{"compound": "ZrMo2O8", "space_group": "Pmn21", "system": "-1% uniaxial strain along [001]", "method": "HSE06", "calculated E_g^dir [eV]": 4.820}
{"compound": "PdS", "space_group": "P42/mmc", "system": "(101) surface, 12.1 Å film", "method": "HSE06", "calculated E_g^dir [eV]": 1.279, "observed": "PdS (P42/m): band gap 1.6 eV (approximate, n-type)"}
{"compound": "Ag4HF3", "space_group": "Pm-3m", "method": "AM05", "calculated E_g^dir [eV]": 0.685}
{"compound": "TlGaSSe", "space_group": "P3m1", "method": "HSE06+D3", "calculated E_g^dir [eV]": 0.944}
{"compound": "cubic cadmium(II) selenide", "space_group": "F-43m", "system": "under uniaxial strain of +3% in the [111] direction", "method": "MN15", "calculated E_g^dir [eV]": 2.363, "observed": "unstrained CdSe (zincblende, F-43m): band gap 1.7 eV (300 K)"}
{"compound": "HgSb2Se2Cl2", "space_group": "C2/m", "method": "DD-r2SCANH", "calculated E_g^dir [eV]": 1.728}
{"compound": "Cu2TiF6", "space_group": "P-31m", "method": "rMS-RPBEl", "calculated E_g^dir [eV]": 0.922}
{"compound": "Sc2SiGeO7", "space_group": "Cm", "system": "-2.25% equibiaxial strain in (001)", "method": "HSE06", "calculated E_g^dir [eV]": 6.740}
{"compound": "NaAgS", "space_group": "P63/mmc", "method": "r2SCAN0", "calculated E_g^dir [eV]": 1.930}
{"compound": "Tl2Pb2S3", "space_group": "C2/m", "system": "biaxially strained by +2% in the (001) plane, cell otherwise fixed", "method": "HSE06", "calculated E_g^dir [eV]": 1.356}
{"compound": "Be3Zn2SeTe4", "space_group": "R3m", "system": "-2.25% strain along [11-20], no Poisson relaxation", "method": "SG4", "calculated E_g^dir [eV]": 1.106}
{"compound": "aluminium niobate (AlNbO4)", "space_group": "F-43m", "method": "QSGW", "calculated E_g^dir [eV]": 8.886}
{"compound": "Sn2H2Cl4", "space_group": "P21/c", "method": "r2SCAN+D3(BJ)", "calculated E_g^dir [eV]": 3.736}
{"compound": "Mg4Zn2S3Te3", "space_group": "P3m1", "method": "r2SCANh", "calculated E_g^dir [eV]": 2.474}
{"compound": "BaBe2ZnB2O6F2", "space_group": "P-3", "method": "vdW-DF2", "calculated E_g^dir [eV]": 5.490}
{"compound": "Ca3HfTiO7", "space_group": "I4mm", "method": "HSE06", "calculated E_g^dir [eV]": 3.664, "directionally averaged hole effective mass (harmonic mean) [m0]": 1.315}
{"compound": "Rb2Na2Ag2SbP", "space_group": "Pm", "method": "B1WC", "calculated E_g^dir [eV]": 1.855, "optical transition energy (median) [eV]": 3.741}
{"compound": "Ca2MgSe3", "space_group": "P-3m1", "system": "on the lattice of Ca2MgS3", "method": "SCAN+rVV10", "calculated E_g^dir [eV]": 3.316}
{"compound": "CsPt2Se3", "space_group": "R-3m", "method": "r2SCANh", "calculated E_g^dir [eV]": 1.750}
{"compound": "InGa2Al3As6", "space_group": "P3m1", "system": "+4.5% biaxial strain in the (0001) plane", "method": "PBEsol+D3(BJ)", "remark": "doubtful: the gap is so narrow that the bands may be crossed or inverted", "calculated E_g^dir [eV]": 0.103}
{"compound": "AgLiCdSiS4", "space_group": "I-4", "method": "HSE06", "calculated E_g^dir [eV]": 3.124, "directionally averaged hole effective mass (harmonic mean) [m0]": 1.085, "isotropic shear modulus μ (Hill approximation) [GPa]": 20.48, "aggregate Young's modulus Y (VRH) [GPa]": 54.18, "elastic constant C11 [GPa]": 74.21, "elastic constant C12 [GPa]": 48.33}
{"compound": "Cs2SiS3", "space_group": "C2/m", "method": "r²SCAN", "calculated E_g^dir [eV]": 3.422}
{"compound": "In4AlP2As3", "space_group": "Cm", "method": "LDA", "remark": "doubtful: the gap is so narrow that the bands may be crossed or inverted", "calculated E_g^dir [eV]": 0.138}
{"compound": "SnHg4Se5", "space_group": "I-4", "method": "B3LYP", "calculated E_g^dir [eV]": 1.800}
{"compound": "AgTeO", "space_group": "P1", "system": "-3% biaxial strain in the (001) plane", "method": "HSE06", "calculated E_g^dir [eV]": 1.590}
{"compound": "Rb3Nb2S11", "space_group": "C2/c", "method": "HSE06", "calculated E_g^dir [eV]": 2.396}
{"compound": "Zr3Pd4As4", "space_group": "I-42m", "system": "same cell size and shape as Zr3Pd4Sb4", "method": "LDA", "calculated E_g^dir [eV]": 0.594}
{"compound": "Zn2Cd2SSe3", "space_group": "P-421m", "system": "same cell size and shape as Mg2Zn2SSe3", "method": "HSE06", "calculated E_g^dir [eV]": 2.165, "optical transition energy (median) [eV]": 6.804}
{"compound": "Sn2CdO2I2", "space_group": "C2/m", "system": "same cell size and shape as Pb2CdO2I2", "method": "DSH", "calculated E_g^dir [eV]": 2.858}
{"compound": "MgCaO2", "space_group": "R-3m", "system": "on the lattice of MgCdO2", "method": "DD-RSH-CAM", "calculated E_g^dir [eV]": 8.062}
{"compound": "C3H5NS2", "space_group": "P-1", "system": "pressurized to 3 GPa", "method": "PBE0", "calculated E_g^dir [eV]": 4.349}
{"compound": "LiAgGa2Te4", "space_group": "I-4", "method": "DD-RSH-CAM", "calculated E_g^dir [eV]": 2.141}